With r2SCAN meta-GGA, we obtain for Ba4SrSb3O12 (Im-3m) a D(EF) of 0.11 per eV per atom.
Calculations on CaLa2YRh (P4/mmm) with r2SCAN meta-GGA yield a 11 component of the elastic stiffness tensor in Voigt notation of 70.7 GPa, a 12 component of the elastic stiffness tensor in Voigt notation of 27.5 GPa, a 13 component of the elastic stiffness tensor in Voigt notation of 31.6 GPa, a 33 component of the elastic stiffness tensor in Voigt notation of 62.3 GPa, a 44 component of the elastic stiffness tensor in Voigt notation of 14.6 GPa and a 66 component of the elastic stiffness tensor in Voigt notation of 13.0 GPa.
Calculations on monoclinic Zr₂Ti₃Bi₂ (C2/m) with r2SCAN meta-GGA yield an abs(CQ) for Bi of 199 MHz and a maximum bismuth nuclear quadrupole resonance (NQR) frequency of 32.9 MHz.
With r2SCAN meta-GGA, we obtain for cubic Zn₄B₆O₁₃ (I4̄3m) (remark: without LO-TO splitting) a highest optical phonon frequency at Γ of 1085 cm⁻¹.